Within r²SCAN, Mg3Al in Pm-3m is found to have a hull distance of 24 meV/atom, a cohesion energy of 2.17 eV per atom, a DOS(EF) of 0.37 per eV per atom, a Sommerfeld constant without mass enhancement of 3.48 mJ/(mol K²) and a mass density of 2.01 g cm⁻³.
Within r²SCAN, Y2W2Si2C in C2/m is found to have a hull distance of 0.0 meV/atom, a cohesion energy of 6.48 eV per atom, a DOS(EF) of 0.25 per eV per atom, a Sommerfeld constant without mass enhancement of 4.13 mJ/(mol K²), a mass density of 8.29 g cm⁻³ and a formation energy with SOC of -0.600 eV per atom.
Within r2SCAN+rVV10, amorphous Ga9Se91 (remark: a learned potential made the glass) is found to have a lattice vibrational entropy at 300 K of 5.27 k_B per atom and a ZPE of 24.7 meV/atom.
Ca6AlSb2 in P-62m was studied in r2SCAN+rVV10, where its hull distance equals 30 meV/atom, its cohesion energy equals 3.27 eV per atom, its DOS(EF) equals 0.34 per eV per atom, its Sommerfeld constant without mass enhancement equals 7.11 mJ/(mol K²), its mass density equals 3.02 g cm⁻³ and its formation energy with SOC equals -0.754 eV per atom.
Within r²SCAN, CeBiNpN2 in I4mm is found to have a hull distance of 8 meV/atom, a cohesion energy of 5.45 eV per atom, a DOS(EF) of 0.39 per eV per atom, a Sommerfeld constant without mass enhancement of 4.60 mJ/(mol K²), a mass density of 9.62 g cm⁻³ and a formation energy with SOC of -1.445 eV per atom.
SrNi2Ga2 in P4/nmm was studied in PBEsol+DMFT, where its Sommerfeld parameter γ equals 8.765 mJ/(mol K²).
Ca2LaNi2Pt7 in R-3m was studied in r²SCAN, where its hull distance equals 6 meV/atom, its cohesion energy equals 5.62 eV per atom, its DOS(EF) equals 0.50 per eV per atom, its Sommerfeld constant without mass enhancement equals 14.2 mJ/(mol K²), its mass density equals 13.26 g cm⁻³ and its formation energy with SOC equals -0.843 eV per atom.
K2HgSnTe4 in I-42m was studied in PET-OMAD-S (machine-learned potential), where its lowest zone-centre optic mode frequency (negative when imaginary) equals 27.39 cm^-1, its average linear thermal expansion coefficient at 300 K equals 26.61 ×10⁻⁶ K⁻¹, its CTE perpendicular to c at 300 K equals 24.44 ×10⁻⁶ K⁻¹, its linear expansion coefficient α∥c at 300 K equals 30.96 ×10⁻⁶ K⁻¹, its macroscopic Grüneisen parameter at 300 K equals 1.215 and its Cp at 300 K equals 201.36 J/(mol K).
Within r2SCAN, quasi-harmonic to first order, at constant pressure, with the electrons' part, if any, orthorhombic copper germanium selenide (Cu2GeSe3) is found to have a Cp(300 K) from r2SCAN of 144.6 J/(mol K). Experiment gives it a heat capacity of 148 J/(mol K) (300 K).
V4AuAsO2 in P-6m2 (with the lattice vectors of Ti4AuAsO2) was studied in PBEsol+DMFT, where its Sommerfeld parameter γ equals 42.040 mJ/(mol K²).
Within PBEsol+DMFT, RhCuTe4 in P2/m (P = 2 GPa) is found to have a Sommerfeld parameter γ of 5.706 mJ/(mol K²).
Within r²SCAN, WRu3Si2 in P4/mmm is found to have a hull distance of 0.0 meV/atom, a cohesion energy of 6.50 eV per atom, a DOS(EF) of 0.35 per eV per atom, a Sommerfeld constant without mass enhancement of 4.92 mJ/(mol K²), a mass density of 11.5 g cm⁻³ and a formation energy with SOC of -0.462 eV per atom.
Within PBEsol+DMFT, Ni5SnS2 in I4/mmm (on the lattice of Ni5GeS2) is found to have a Sommerfeld parameter γ of 12.592 mJ/(mol K²).
Within r²SCAN, LaMgAl3 in I-4m2 is found to have a hull distance of 24 meV/atom, a cohesion energy of 3.64 eV per atom, a DOS(EF) of 0.38 per eV per atom, a Sommerfeld constant without mass enhancement of 4.50 mJ/(mol K²) and a mass density of 3.61 g cm⁻³.
Within r²SCAN, Y3CoRu2 in P4/mmm is found to have a hull distance of 47 meV/atom, a cohesion energy of 5.19 eV per atom, a DOS(EF) of 0.47 per eV per atom, a Sommerfeld constant without mass enhancement of 6.72 mJ/(mol K²) and a mass density of 7.48 g cm⁻³.
Within r2SCAN+U, Sc2VMoO6 in R3 is found to have an entropy of lattice vibrations at 50 K of 5 J/(mol K), an entropy of lattice vibrations at 100 K of 28 J/(mol K), an entropy of lattice vibrations at 200 K of 99 J/(mol K), an entropy of lattice vibrations at 298 K of 166 J/(mol K), an entropy of lattice vibrations at 600 K of 316 J/(mol K) and an entropy of lattice vibrations at 1000 K of 438 J/(mol K).